formula  symmetry  system  method  remark  result
GaAl₂PAs₂  Imm2  [100]–[001] shear strain: +4.5%  rev-vdW-DF2  -  direction-averaged hole mass mh (harmonic mean) 0.219 m_e; total energy per atom referenced to zero strain 7.790 meV per atom; shear stress component 2.466 GPa
RbCsAs₂F₈  C2  -  MS0  doubtful  direction-averaged hole mass mh (harmonic mean) 7.520 m_e
ullmannite-type BiIrSe  -  -  DFT (PBEsol)  -  direction-averaged hole mass mh (harmonic mean) 0.342 m_e
monoclinic tetrathiafulvalene (C₆H₄S₄)  -  under an applied pressure of 1 GPa  r2SCAN+D3(BJ)  -  direction-averaged hole mass mh (harmonic mean) 1.810 m_e
Ge₂O₃  R3̄  -  EV93  -  direction-averaged hole mass mh (harmonic mean) 0.847 m_e
SnMoS₄  I4̄  -  r2SCAN+rVV10  doubtful: the gap is so narrow that the bands may be inverted  direction-averaged hole mass mh (harmonic mean) 0.293 m_e
HgK₂SiTe₄  I4̄2m  -  r2SCAN meta-GGA  doubtful  direction-averaged hole mass mh (harmonic mean) 0.763 m_e
ZrGeSiN₄  Imma  under biaxial strain of +1% in the (001) plane, other dimensions fixed  DFT (PBEsol)  doubtful  direction-averaged hole mass mh (harmonic mean) 0.728 m_e
Mg2In2IBr3Cl2  Fmmm  -  r2SCAN meta-GGA  -  direction-averaged hole mass mh (harmonic mean) 0.537 m_e; largest normal-mode wavenumber at the simulation cell's Brillouin-zone center 325.6 cm-1
La2GeCl2  R-3m  +2.4% biaxial strain in the (0001) plane  HSE06+D3  doubtful: two programs disagree under rev-vdW-DF2  direction-averaged hole mass mh (harmonic mean) 0.732 m_e
Bi₂S₂Se  R3̄m  -  DFT-LDA  doubtful  direction-averaged hole mass mh (harmonic mean) 0.600 m_e
Cd6S2Se3Te  Cm  -  r2SCAN meta-GGA  -  direction-averaged hole mass mh (harmonic mean) 0.316 m_e
SiCl₄  I4̄3m  under an applied pressure of 2 GPa  MN15-L  -  direction-averaged hole mass mh (harmonic mean) 1.592 m_e
CsSiN  P4/nmm  -  r2SCAN-L  -  direction-averaged hole mass mh (harmonic mean) 2.278 m_e
Ba₂KO₆I  R3̄  -  DFT (PBEsol)  doubtful: the cell's symmetry or starting geometry may have kept it from a lower structure  direction-averaged hole mass mh (harmonic mean) 2.276 m_e
Pb₃CdS₃Se  Pmmm  -  mBEEF  doubtful: the gap is so narrow that the bands may be inverted  direction-averaged hole mass mh (harmonic mean) 0.120 m_e
C8H6Se2  P21/c  at 3 GPa  GLLB-SC  -  direction-averaged hole mass mh (harmonic mean) 2.223 m_e
AgHg2I5  P1  -  DFT (PBEsol)  -  direction-averaged hole mass mh (harmonic mean) 0.640 m_e; polycrystalline shear modulus in the Voigt-Reuss-Hill approximation 3.67 GPa; VRH-averaged elastic modulus E 8.72 GPa; Voigt-Reuss-Hill Poisson ratio ν_VRH 0.189; longitudinal sound speed in the polycrystalline material 1.286 km/s; polycrystalline transverse sound velocity 0.797 km/s
Zn₃CaSe₃Te  R3m  -  DFT (PBEsol)  -  direction-averaged hole mass mh (harmonic mean) 0.259 m_e
Cd2TeSe  P-4m2  -  DFT (PBEsol)  -  direction-averaged hole mass mh (harmonic mean) 0.112 m_e; polycrystalline shear modulus in the Voigt-Reuss-Hill approximation 14.42 GPa; VRH-averaged elastic modulus E 39.20 GPa; largest normal-mode wavenumber at the simulation cell's Brillouin-zone center 172.5 cm-1; mixing energy relative to CdTe and CdSe in the F4̄3m structure 14.26 meV per atom; Voigt-Reuss-Hill Poisson ratio ν_VRH 0.359
GaIn₄P₄Sb  Imm2  -  r2SCAN meta-GGA  doubtful  direction-averaged hole mass mh (harmonic mean) 0.134 m_e
Cd2SnZn2Te5  Cc  -  r2SCAN meta-GGA  doubtful  direction-averaged hole mass mh (harmonic mean) 0.696 m_e
Ca₄TeSF₄  C2/m  -  r2SCAN meta-GGA  doubtful  direction-averaged hole mass mh (harmonic mean) 0.661 m_e
C₁₂H₈N₂O₄  P1̄  under an applied pressure of 1 GPa  PBEsol+D3(BJ)  doubtful  direction-averaged hole mass mh (harmonic mean) 5.092 m_e
In₄KI₅  I4/m  -  SG4  -  direction-averaged hole mass mh (harmonic mean) 0.482 m_e
In2NbVO8  P2  -  WC  doubtful  direction-averaged hole mass mh (harmonic mean) 1.246 m_e
BrI  Cmcm  -  mTASK  doubtful  direction-averaged hole mass mh (harmonic mean) 1.455 m_e
CaP₄  P2₁/c  -  r2SCAN meta-GGA  -  direction-averaged hole mass mh (harmonic mean) 0.571 m_e
CH₄N₂O  P2₁2₁2  -  vdW-DF3-opt2  -  direction-averaged hole mass mh (harmonic mean) 2.871 m_e
Zn₄Cs₄As₃P  Imm2  -  r2SCAN meta-GGA  -  direction-averaged hole mass mh (harmonic mean) 0.157 m_e; largest normal-mode wavenumber at the simulation cell's Brillouin-zone center 302.8 cm-1; mixing energy relative to CsZnP and CsZnAs in the P63/mmc structure 2.619 meV per atom
Cd2YPO6  R-3  -  vdW-DF-cx  -  direction-averaged hole mass mh (harmonic mean) 3.242 m_e
AlN  F4̄3m  under an applied pressure of 9 GPa  vdW-DF-cx  -  direction-averaged hole mass mh (harmonic mean) 1.054 m_e